- orthorhombic Ba2SrBi2 (No. 36), 300 K: r2SCAN+rVV10 lattice thermal conductivity along the a axis within a single 100 nm grain 0.57 W/(m·K), single-grain lattice thermal conductivity κ_l (b axis, 100 nm grain) 0.38 W/(m·K), κ_L along c in a single 100 nm grain 0.44 W/(m·K)
- tetragonal Ba4Bi2O (No. 107), 300 K: r2SCAN+rVV10 lattice thermal conductivity along the a axis within a single 100 nm grain 1.3 W/(m·K), single-grain lattice thermal conductivity κ_l (b axis, 100 nm grain) 1.3 W/(m·K), κ_L along c in a single 100 nm grain 0.54 W/(m·K)
- tetragonal CdBeO2 (No. 122), 600 K: DFT (r2SCAN) lattice thermal conductivity along the a axis within a single 100 nm grain 3.3 W/(m·K), single-grain lattice thermal conductivity κ_l (b axis, 100 nm grain) 3.3 W/(m·K), κ_L along c in a single 100 nm grain 3.1 W/(m·K)
- Ca5SnS6 (C2/m), at 300 K: DFT (r2SCAN) lattice thermal conductivity along the a axis within a single 100 nm grain 3.3 W/(m·K), single-grain lattice thermal conductivity κ_l (b axis, 100 nm grain) 3.0 W/(m·K), κ_L along c in a single 100 nm grain 3.3 W/(m·K)
- Ag2Cr3SbS8 (R-3m), at 300 K: DFT (r2SCAN) lattice thermal conductivity along the a axis within a single 100 nm grain 2.9 W/(m·K), single-grain lattice thermal conductivity κ_l (b axis, 100 nm grain) 2.9 W/(m·K), κ_L along c in a single 100 nm grain 2.5 W/(m·K)
- orthorhombic Mg2NiO4 (No. 74), 300 K: r2SCAN+U lattice thermal conductivity along the a axis within a single 100 nm grain 20 W/(m·K), single-grain lattice thermal conductivity κ_l (b axis, 100 nm grain) 14 W/(m·K), κ_L along c in a single 100 nm grain 13 W/(m·K)
- Cu3ScS3 (R-3), at 300 K: DFT (r2SCAN) lattice thermal conductivity along the a axis within a single 100 nm grain 1.1 W/(m·K), single-grain lattice thermal conductivity κ_l (b axis, 100 nm grain) 1.1 W/(m·K), κ_L along c in a single 100 nm grain 0.97 W/(m·K)
- orthorhombic CaTi2O5 (No. 55), 600 K: DFT (r2SCAN) lattice thermal conductivity along the a axis within a single 100 nm grain 1.5 W/(m·K), single-grain lattice thermal conductivity κ_l (b axis, 100 nm grain) 2.8 W/(m·K), κ_L along c in a single 100 nm grain 2.2 W/(m·K)
- orthorhombic SrCa2WN4 (No. 31), 600 K: DFT (r2SCAN) lattice thermal conductivity along the a axis within a single 100 nm grain 3.0 W/(m·K), single-grain lattice thermal conductivity κ_l (b axis, 100 nm grain) 1.8 W/(m·K), κ_L along c in a single 100 nm grain 3.0 W/(m·K)
- monoclinic Tb2OS2 (No. 14), 600 K: DFT (r2SCAN) lattice thermal conductivity along the a axis within a single 100 nm grain 1.4 W/(m·K), single-grain lattice thermal conductivity κ_l (b axis, 100 nm grain) 1.8 W/(m·K), κ_L along c in a single 100 nm grain 1.6 W/(m·K)
- orthorhombic NiPtO4 (No. 65), 600 K: r2SCAN+U lattice thermal conductivity along the a axis within a single 100 nm grain 7.3 W/(m·K), single-grain lattice thermal conductivity κ_l (b axis, 100 nm grain) 3.9 W/(m·K), κ_L along c in a single 100 nm grain 23 W/(m·K)
- CaBi2Ta2O9 (Cmc21), at 300 K: DFT (r2SCAN) lattice thermal conductivity along the a axis within a single 100 nm grain 0.83 W/(m·K), single-grain lattice thermal conductivity κ_l (b axis, 100 nm grain) 1.8 W/(m·K), κ_L along c in a single 100 nm grain 1.8 W/(m·K)